Computed values

MACE-MPA-0 (machine-learned potential) run on monoclinic Na₆CdSn₂ in C2/m finished: cell volume (Z = 2) = 533.5 Å³
EAM (force field) run on γ-Fe finished: unit cell volume (4 atoms) = 47.77 Å³
r²SCAN run on monoclinic CuAgCdGeS₂Se₂ in C2 finished: unit cell volume = 366.8 Å³, number of formula units Z = 2
r²SCAN run on rhombohedral MgCu₆Al₈ in R3̄ finished: unit cell volume (hexagonal axes) = 666.5 Å³, number of formula units Z = 3
HSE run on Ca5AlTi3TaSi5O25 in P-1 finished: unit cell volume = 920.8 Å³, number of atoms in the cell = 80
GGA-PBEsol run on rhombohedral InGaO₃ in R32 finished: conventional cell volume (hexagonal axes, Z = 6) = 336.5 Å³
GGA-PBEsol run on triclinic AlPTeSe₃ in P1 finished: unit cell volume (6 atoms) = 162.0 Å³, volume per atom = 27.00 Å³
PET-OMat-S (machine-learned potential) run on trigonal ScNb₂AsS₄ in P3̄m1 finished: unit-cell volume = 160.0 Å³, number of formula units Z = 1